Crystal, Space group, Functional, Result
As1 B2 Bi1, P4̄m2, PET-OMat-S (machine-learned potential), "Tr(κL)/3 at room temperature 121.3 W/mK; phonon thermal conductivity perpendicular to the c-axis at room temperature 145.5 W/mK; c-axis lattice thermal conductivity at room temperature 72.72 W/mK; κl,avg (300 K, no isotope scattering) 124.8 W/mK"
FeF4, P21/c, HSE06, max. atomic moment 3.13 μ_B; μ0M 0.00 T